Within r2SCAN+rVV10, I$_{12}$NiSc$_7$ (R$\bar{3}$, No. 148) is found to have an electron effective mass m$_n$* (density of states) of 2.5 mₑ, an effective DOS N$_c$ (T = 300 K) of 9.9e+19 cm⁻³, a spacing of the two lowest conduction bands in the spin channel of the CBM of 0.01 eV, a hole effective mass of 8.4 mₑ, a hole density-of-states effective mass of 4.2 mₑ and an effective density of states at the valence band edge at 300 K of 2.2e+20 cm⁻³.
Within r²SCAN, Sc4Hf3O12 (P-1) is found to have a κ$_{lat}$ along the a axis at 600 K from the phonon Boltzmann equation in r2SCAN of 1.98 W/m-K, a b-axis κ$_l$ at T = 600 K obtained by solving the BTE with the r²SCAN functional of 1.82 W/m-K, a lattice thermal conductivity along the c axis at 600 K (BTE, r2SCAN) of 1.94 W/m-K, a r2SCAN BTE mean free path Λ$_{50}$ at 50% thermal conductivity accumulation at 600 K of 17.0 nm, a direction-averaged phonon thermal conductivity of the isotopically pure crystal at 600 K from the Boltzmann transport equation with r2SCAN of 1.94 W/m-K and a 4ph scattering rate Γ$_{4ph}$ normalised by the total rate for heat-carrying modes at 600 K (BTE with r2SCAN force constants) of 22.0 %.
Within WC, Co$_5$MnPd$_2$ (I4/mmm, No. 139) is found to have an electronic density of states near the Fermi level (within about 0.2 eV) of 1.077 states/eV per atom, a spin polarisation of the electronic states near the Fermi level of -59.30 % and a largest on-site spin moment of 3.213 μ_B.
Within r²SCAN, MnRu$_2$Ti (P4/mmm, No. 123) is found to have a 3d orbital population per Ti atom (occupied states) of 2.8, an occupied Ti 3d band center relative to the Fermi level of -2.62 eV, a 3d orbital population per Mn atom (occupied states) of 5.5, an occupied Mn 3d band center relative to the Fermi level of -2.85 eV, a 4d orbital population per Ru atom (occupied states) of 7.4 and an occupied Ru 4d band center relative to the Fermi level of -2.70 eV.
Within r²SCAN, Cu$_2$InSn (Pmm2, No. 25) is found to have a Cu-3d N(E$_F$) per eV per Cu atom of 0.10, an In-5s N(E$_F$) per eV per In atom of 0.12, an In-5p N(E$_F$) per eV per In atom of 0.30, a Sn-5s N(E$_F$) per eV per Sn atom of 0.095 and a Sn-5p N(E$_F$) per eV per Sn atom of 0.65.
Within r2SCAN+rVV10 shifted to the HSE06 gap, C$_{18}$H$_{46}$Cl$_2$N$_2$O$_2$Si$_2$ (P$\bar{1}$, No. 2) is found to have a long-wavelength refractive index of 1.59, an optical dielectric constant of 2.51, a n(589 nm) of 1.60, a Δn (long-wavelength limit) of 0.016, a birefringence Δn at 589 nm of 0.018 and a ν$_d$ of 60.
Within r²SCAN, NdOs$_4$P$_{12}$ skutterudite is found to have an unscreened plasma frequency of 1.70 eV, a Fermi velocity v$_F$ (rms) of 2.42 ×10⁵ m/s and a ρ$_0$ × λ of 45.5 ×10⁻¹⁶ Ω m².
Within r²SCAN, BiAs2S4 (P1) is found to have a calculated width of the largest electronic gap close to E$_F$ of 1.557 eV and a calculated HOMO-LUMO energy gap ΔE$_{HL}$ of 1.557 eV.
AgBaIn$_2$ (Cmcm, No. 63) was studied in r²SCAN, where its shear modulus μ equals 15.6 GPa, its Young modulus equals 41.3 GPa, its Poisson coefficient equals 0.32, its mass density equals 6.71 g/cm3, its bulk modulus equals 38.1 GPa and its A^U equals 1.1.
Within r²SCAN, PS$_3$Sc$_8$Se$_4$ (R$\bar{3}$m, No. 166) is found to have a 3p orbital population per S atom (occupied states) of 4.7 and an occupied S 3p band center relative to the Fermi level of -5.76 eV.
Within r²SCAN, Sc5Rh4In (P4/mmm) is found to have a shear modulus μ of 27.3 GPa, a Young modulus of 74.6 GPa, a Poisson coefficient of 0.37, a mass density of 7.04 g/cm3, a bulk modulus of 66.3 GPa and an A^U of 30.
Within r2SCAN+rVV10, the (001) facet of ordered Cd$_{0.5}$Zn$_{0.5}$SnAs$_2$ (I$\bar{4}$, No. 82) is found to have a surface energy σ of 0.81 J/m2.
Within HSE06+SOC, AlP0.4375Sb0.5625/In0.875Ga0.125P on InP(001) is found to have a valence-band offset (first layer minus the second layer) of 0.354 eV, a calculated band gap E$_g$ of the first layer of 1.367 eV and a calculated band gap E$_g$ of the second layer of 1.345 eV.
Diffusion of interstitial Al in germanium oxide (α-quartz, q = +3) was studied in HSE06 (remark: this method missed its lab check), where its migration energy along the [0 0 1] direction equals 0.41 eV.
AlMg$_2$NO$_2$ (Cmc2$_1$, No. 36) was studied in HSE06, where its calculated band gap E$_g$ equals 4.32 eV.
Ca$_2$GePt$_2$ (C2/c, No. 15) was studied in r²SCAN, where its C$_{44}$ equals 30.0 GPa, its C$_{55}$ equals 44.9 GPa, its C$_{66}$ equals 52.6 GPa, its C$_{15}$ equals -13.5 GPa, its C$_{25}$ equals 4.6 GPa and its C$_{35}$ equals -16.0 GPa.
Within r2SCAN+rVV10, Sb2Te3 (Pnma) is found to have a mass density of 6.18 g/cm3, a decomposition energy ΔE$_d$ (compound minus competing phases) of 29 meV atom⁻¹ and a cohesive energy E$_c$ of 2.72 eV per atom. Measurements on Sb2Te3 (R-3m) find a density of 6.5 g/cm³ (300 K) and a cohesive energy of 2.53 eV per atom (heats of formation).
FeHfInIr (F$\bar{4}$3m, No. 216) was studied in r²SCAN, where its Hf-5d N(E$_F$) per eV per Hf atom equals 0.23, its Fe-3d N(E$_F$) per eV per Fe atom equals 0.96, its Ir-5d N(E$_F$) per eV per Ir atom equals 0.25, its In-5s N(E$_F$) per eV per In atom equals 0.014 and its In-5p N(E$_F$) per eV per In atom equals 0.15.
HfNNbO$_3$ (P2$_1$, No. 4) was studied in r²SCAN, where its formation energy from the elements equals -2.84 eV per atom.
ordered Cd$_{0.25}$Hg$_{0.75}$S$_{0.75}$Se$_{0.25}$ (Amm2, No. 38) was studied in Stillinger-Weber (force field), where its minimum optical phonon frequency ω$_{min}$ at the Γ point (imaginary modes negative) equals 57.98 cm-1.
Within r2SCAN+rVV10, dicesium tetrabromocuprate (P4/mmm, No. 123) is found to have a NN Cu–Br separation of 2.43 Å and a NN Cs–Br separation of 3.65 Å.
Within r2SCAN+rVV10, the (201) facet of NiSnTm (Pnma, No. 62) (non-spin-polarized) is found to have a work function of 3.79 eV.
CHf$_2$Zn (R$\bar{3}$m, No. 166) was studied in r²SCAN, where its optical dielectric constant (real part, 633 nm) equals -1.5 and its imaginary part of the dielectric constant at a wavelength of 633 nm equals 12.
Within r²SCAN, BaCo2N2 (I4/mcm) is found to have a volume-normalized absorption cross section of a small nanosphere in water (400–700 nm) of 13 μm²/μm³ and a volume-normalized absorption cross section of a small nanosphere in water (700–1350 nm) of 4.0 μm²/μm³.
Within r²SCAN, S$_4$SiTi (I4$_1$/amd, No. 141) is found to have a mass density of 2.924 g/cm3, a mean nearest-neighbor separation of 2.182 Å, an a-axis lattice constant of 7.964 Å, a c of 7.315 Å and an average distance from Ti to its 8 nearest neighbors of 2.564 Å.
Within HSEsol, C$_{10}$H$_8$Br$_2$F$_2$N$_2$Pd (P$\bar{1}$, No. 2) (pressure: 1 GPa) is found to have an electron effective mass m* of 1.52 mₑ.
Within SCAN, ZrFeRhGa (F-43m) is found to have a formation energy from the elements of -0.63 eV per atom.
Au$_8$Cu$_2$Mg (C2/m, No. 12) was studied in r²SCAN, where its C$_{46}$ equals 9.7 GPa.
Within r²SCAN, AlGa$_2$RhSc$_3$Sn$_2$ (Amm2, No. 38) is found to have an unscreened Drude plasma energy of 2.93 eV, a lowest plasmon energy ħω_pl of 14.93 eV, a fraction of incident sunlight absorbed by an opaque specimen of 49 %, a luminous transmittance T$_{lum}$ for a 10 nm thin film of 22 %, a width of the energy range where the principal components of Re ε differ in sign of 0.00 eV and a mean imaginary part of the interband dielectric function from 800 to 2500 nm of 18.
Lu3BC3 (Cmcm) was studied in r²SCAN, where its mean net atomic charge of Lu from Bader analysis equals 1.81 e, its mean net atomic charge of B from Bader analysis equals 1.64 e and its mean net atomic charge of C from Bader analysis equals -2.35 e.
Within r²SCAN, CoYZn$_2$ (Cmcm, No. 63) is found to have a calculated band gap E$_g$ of 0.00 eV.
Ag$_3$PTe$_4$ (Pmn2$_1$, No. 31) was studied in HSE06+SOC, where its undoped electrical conductivity over relaxation time at 300 K equals 3.1e-05 ×10¹⁸ per Ω m s, its undoped electrical conductivity over relaxation time at 600 K equals 0.015 ×10¹⁸ per Ω m s and its undoped electrical conductivity over relaxation time at 900 K equals 0.18 ×10¹⁸ per Ω m s.